Calculated properties

Crystal & Space group & Case & Theory & Remark & no-phonon line energy for hole trapping by the defect in charge state +1 [eV] & Lattice reorganization energy λ (h⁺ capture, initial q = +1) [eV] & Average phonon energy ⟨ħω⟩ for hole trapping at a defect of charge +1 [meV] & Lower bound on the Huang–Rhys factor S for hole capture in charge state +1 & Classical energy barrier for hole capture by multiphonon emission at charge +1 [eV] & Emission peak energy for radiative hole capture in charge state +1 [eV] \\
\hline
tetragonal thorium nitride iodide (ThNI) & P4/nmm & nitrogen monovacancy & r²SCAN+rVV10 with HSE06 band edges & further charges may be stable & 2.01 & 0.44 & 46 & 9.6 & 1.39 & 1.57 \\